Within optB88-vdW, Y2H2SeS3 in Pm is found to have a cell volume V (Z = 1) of 173.9 Å³.